Simulation summary

HSE06 predicts that C on O's site in ilmenite-type LiNbO3 (space group R-3) has a transition level above valence band (+4/+3) of 3.51 eV and a transition level below conduction band (+4/+3) of 1.99 eV.
r2SCAN predicts that the vacancy–H complex (V_Ca–H_i) in fluorite CaF2 (remark: the host may rearrange around v_Ca–H_i(+1)) has a transition level above valence band (+1/0) of 0.10 eV.
HSE06 predicts that interstitial H in Bi12SnO20 (space group I23) has a transition level above valence band (+1/-1) of 3.02 eV and a transition level below conduction band (+1/-1) of 0.49 eV.
DD-RSH-CAM gives a Li dopant on a Sr site in celestine (SrSO4) (remark: further charges may be stable) a transition level above valence band (0/-1) of 2.26 eV and a transition level below conduction band (0/-1) of 8.42 eV.
r2SCAN with HSE06 band edges predicts that O on the Si site in Ca3SiO (space group Pnma, No. 62) (remark: further charges may be stable) has a transition level above valence band (+1/0) of 0.39 eV and a transition level below conduction band (+1/0) of 0.23 eV.
HSE06 predicts that Y on the Zr site in Y4Zr3O12 (space group P-1, No. 2) (on the 2i (0.15, 0.6, 0.33) site) has a transition level above valence band (+1/-1) of 0.91 eV and a transition level below conduction band (+1/-1) of 4.91 eV.
DD-RSH-CAM gives the O vacancy in Mg5ZnO6 (space group C2/m, No. 12) (on the 8j site with fractional coordinates 0.25, 0.17, 0.25) (remark: further charges may be stable) a transition level above valence band (+2/+1) of 3.74 eV, a transition level below conduction band (+2/+1) of 3.70 eV, a transition level above valence band (+1/0) of 4.55 eV and a transition level below conduction band (+1/0) of 2.88 eV.
r2SCAN+rVV10 with HSE06 band edges predicts that Pb vacancy in PbSnTe2 (space group R3m) has a transition level above valence band (0/-1) of 0.01 eV, a transition level below conduction band (0/-1) of 0.52 eV, a transition level above valence band (-1/-2) of 0.02 eV and a transition level below conduction band (-1/-2) of 0.50 eV.